Computed values

NbVMoRu [P4mm] by DFT-r2SCAN -> density of states at the Fermi energy 0.40 per eV per atom
Ni14CuIn [Amm2] by DFT-r2SCAN -> density of states at the Fermi energy 1.10 per eV per atom
Ca$_2$GaSi$_2$ [C2/m] by DFT-r2SCAN -> density of states at the Fermi energy 0.39 per eV per atom
ZrRh$_3$In$_2$ [Cmmm] by DFT-r2SCAN -> density of states at the Fermi energy 0.50 per eV per atom
LaFeAl$_{11}$ [C2/m] by DFT-r2SCAN -> density of states at the Fermi energy 0.40 per eV per atom
Ce2PtGa [Amm2] by DFT-r2SCAN -> density of states at the Fermi energy 1.14 per eV per atom
LuRuB$_2$ [Pnma] by DFT-r2SCAN -> density of states at the Fermi energy 0.58 per eV per atom
CaNi$_4$Ge$_2$ [P4$_2$/mnm] by DFT-r2SCAN -> density of states at the Fermi energy 0.61 per eV per atom
Cr$_3$CAs [Cmcm] by DFT-r2SCAN -> density of states at the Fermi energy 0.31 per eV per atom
AgAu$_5$In [C2/c] by DFT-r2SCAN -> density of states at the Fermi energy 0.31 per eV per atom
Pd$_4$InSb [Pnma] by DFT-r2SCAN -> density of states at the Fermi energy 0.25 per eV per atom
Sc$_3$Pd$_2$Si$_3$ [Cmcm] by DFT-r2SCAN -> density of states at the Fermi energy 0.38 per eV per atom
Cs$_3$AcTh$_2$Te$_6$ [C2/m] by r²SCAN+rVV10 -> density of states at the Fermi energy 0.58 per eV per atom
Sr$_3$In$_7$Ga$_2$ [Cmmm] by DFT-r2SCAN -> density of states at the Fermi energy 0.42 per eV per atom
Ni4GeSb [Cmcm] by DFT-r2SCAN -> density of states at the Fermi energy 0.61 per eV per atom
CrPd$_4$Pt$_3$ [Immm] by DFT-r2SCAN -> density of states at the Fermi energy 1.41 per eV per atom
CaLa$_3$Si$_8$ [P$\bar{4}$m2] by DFT-r2SCAN -> density of states at the Fermi energy 0.38 per eV per atom
La$_2$CoPt [Amm2] by DFT-r2SCAN -> density of states at the Fermi energy 0.58 per eV per atom
La$_5$InAl$_2$ [I4/mcm] by DFT-r2SCAN -> density of states at the Fermi energy 0.79 per eV per atom
La$_6$P$_3$OS$_2$ [C2/m] by r²SCAN+rVV10 -> density of states at the Fermi energy 0.35 per eV per atom
Y$_3$Rh$_2$Si$_2$ [Pbcm] by DFT-r2SCAN -> density of states at the Fermi energy 0.49 per eV per atom
YMg5Pt [Cmcm] by DFT-r2SCAN -> density of states at the Fermi energy 0.41 per eV per atom
Dy$_3$Ag$_4$Sn$_4$ [Immm] by DFT-r2SCAN -> density of states at the Fermi energy 0.21 per eV per atom
Gd$_2$Al$_3$Ge$_4$ [Cmce] by DFT-r2SCAN -> density of states at the Fermi energy 0.27 per eV per atom
BaZnSn [P6$_3$/mmc] by DFT-r2SCAN -> density of states at the Fermi energy 0.22 per eV per atom
Y$_2$InBi [Cmcm] by r²SCAN+rVV10 -> density of states at the Fermi energy 0.48 per eV per atom
TaNiRhIr [Pmmm] by DFT-r2SCAN -> density of states at the Fermi energy 0.36 per eV per atom
CaMg3Ir [P21/m] by DFT-r2SCAN -> density of states at the Fermi energy 0.38 per eV per atom
La2ZrPt3Si4 [P-4m2] by DFT-r2SCAN -> density of states at the Fermi energy 0.37 per eV per atom
Mg4GaBi2 [P1] by DFT-r2SCAN -> density of states at the Fermi energy 0.16 per eV per atom
Mg3Au4Al7 [C2/m] by DFT-r2SCAN -> density of states at the Fermi energy 0.27 per eV per atom
Co$_3$RhIr$_4$ [Pmma] by DFT-r2SCAN -> density of states at the Fermi energy 0.95 per eV per atom